Calculated properties

crystal; system; functional; remark; result
Hf16.67Si16.67O66.67 glass; interstitial Ru, mean over sites; HSE06; "this method missed its lab check; a learned potential made the glass"; "vertical level position in the gap measured from EV, charge change +3 to +2 2.71 eV; vertical transition level (+3 → +2), depth below the conduction band minimum 3.23 eV; vertical level position in the gap measured from EV, charge change +2 to +1 4.12 eV; vertical transition level (+2 → +1), depth below the conduction band minimum 1.83 eV; vertical level position in the gap measured from EV, charge change +1 to +2 1.40 eV; vertical transition level (+1 → +2), depth below the conduction band minimum 4.54 eV"
Zr33.33O66.67 glass; interstitial Au, mean over sites; HSE06; "this method missed its lab check; a learned potential made the glass"; "vertical level position in the gap measured from EV, charge change +3 to +2 3.43 eV; vertical transition level (+3 → +2), depth below the conduction band minimum 1.78 eV; vertical level position in the gap measured from EV, charge change +2 to +3 0.24 eV; vertical transition level (+2 → +3), depth below the conduction band minimum 4.97 eV; vertical level position in the gap measured from EV, charge change +2 to +1 2.83 eV; vertical transition level (+2 → +1), depth below the conduction band minimum 2.38 eV"